DFT results

Compound & Symmetry & Functional & Result \\
\hline
C₁₈H₁₃ClN₂O₂ & P1̄, #2 & r2SCAN+rVV10 & field gradient Vzz (Cl) 2.13 ×10²¹ V/m²; field gradient's asymmetry (Cl) 0.90; quadrupole coupling size (Cl) 4.20 MHz; highest NQR line (Cl) 2.37 MHz \\
YIrSn & Pnma & r2SCAN meta-GGA & field gradient Vzz (Y) 3.16 ×10²¹ V/m²; field gradient's asymmetry (Y) 0.18; field gradient Vzz (Sn) 13.9 ×10²¹ V/m²; field gradient's asymmetry (Sn) 0.34 \\
Sr₂Ir₄GeAs₃ & P4̄m2, #115 & r2SCAN meta-GGA & field gradient Vzz (Sr) 1.27 ×10²¹ V/m²; field gradient's asymmetry (Sr) 0.98; quadrupole coupling size (Sr) 9.37 MHz; highest NQR line (Sr) 1.43 MHz; field gradient Vzz (Ge) -8.27 ×10²¹ V/m²; field gradient's asymmetry (Ge) 0.00 \\
La₆IrGe₂ & P6̄2m, #189 & r2SCAN meta-GGA & field gradient Vzz (Ge) -0.26 ×10²¹ V/m²; field gradient's asymmetry (Ge) 0.00; quadrupole coupling size (Ge) 1.23 MHz; highest NQR line (Ge) 0.205 MHz \\